Within optB86b-vdW, Ni5Sn2 [P4/mmm, no. 123] is found to have a volume of the unit cell of 98.56 Å³ and a number of formula units Z of 1.
Within r2SCAN+rVV10, Ba2Ge5S12 [P1, no. 1] is found to have a cell volume of 462.8 Å³, a number of atoms in the cell of 19 and a volume per atom of 24.36 Å³.
NdSn4Sb4 [P3m1, no. 156] was studied in DFT (PBEsol), where its unit cell volume equals 267.2 Å³ and its number of atoms in the cell equals 9.
Within r2SCAN meta-GGA, BaAuInO4 [C2/c, no. 15] is found to have a unit cell volume of 434.0 Å³, a number of formula units Z of 4 and a volume per atom of 15.50 Å³.
half-Heusler VNiSb was studied in r2SCAN+rVV10, where its conventional cell volume (12 atoms) equals 199.7 Å³.
Within DFT (PBEsol), Hf3ZrCN [Amm2, no. 38] is found to have a unit cell volume of 187.8 Å³ and a number of formula units Z of 2.
Within DFT (PBEsol), NaSbSe2 [R-3m] is found to have a cell volume V (hexagonal axes, 12 atoms) of 304.0 Å³.
La2PtLi [Pmc2_1, no. 26] was studied in DFT (PBEsol), where its cell volume (8 atoms) equals 202.0 Å³ and its volume per atom equals 25.25 Å³.